First-principles data

Calculations on Mn3N (P6322) with r²SCAN (remark: not the ground state) yield a unit cell volume (8 atoms) of 92.09 Å³.

With r²SCAN, we obtain for Ni2C (P-62m) a unit cell volume of 76.87 Å³ and a number of atoms in the cell of 9.

With r²SCAN, we obtain for Al<sub>2</sub>GaIn<sub>3</sub>N<sub>6</sub> (Cm, No. 8) a unit cell volume of 622.5 Å³ and a number of formula units Z of 4.

With r²SCAN, we obtain for Ir3Sn7 (Im-3m) a unit cell volume of 840.3 Å³ and a number of formula units Z of 4.

With SevenNet-l3i5 (machine-learned potential), we obtain for InLa<sub>2</sub>O<sub>6</sub>Ru (Fm-3m, No. 225) a unit cell volume of 546.3 Å³ and a number of atoms in the cell of 40.

With WC, we obtain for AgF<sub>6</sub>Rb<sub>2</sub>Rh (Fm-3m, No. 225) a unit cell volume (40 atoms) of 651.6 Å³ and a volume per atom of 16.29 Å³.

With MACE-MPA-0 (machine-learned potential), we obtain for MgSc<sub>2</sub>Se (R-3m, No. 166) a unit cell volume (hexagonal axes) of 274.5 Å³, a number of atoms in the cell of 12 and a volume per atom of 22.88 Å³.

Calculations on KO<sub>2</sub>Pb (P-1, No. 2) with r²SCAN yield a unit cell volume of 283.8 Å³, a number of formula units Z of 4 and a volume per atom of 17.74 Å³.

Calculations on ordered Hg<sub>0.25</sub>Mg<sub>0.75</sub>S<sub>0.5</sub>Te<sub>0.5</sub> (R3m, No. 160) with GGA-PBEsol yield a unit cell volume (hexagonal axes, 24 atoms) of 671.0 Å³.

With r²SCAN, we obtain for O<sub>4</sub>Tl<sub>2</sub>W (Fd-3m, No. 227) a unit cell volume of 1077 Å³ and a number of formula units Z of 8.

With r2SCAN+rVV10, we obtain for Br<sub>2</sub>ClCrCs (Pbcn, No. 60) a unit cell volume (Z = 4) of 606.0 Å³.

With GGA-PBEsol, we obtain for Lu<sub>2</sub>Zn<sub>2</sub>AsSbO<sub>2</sub> (P4mm) a unit cell volume of 137.8 Å³ and a number of atoms in the cell of 8.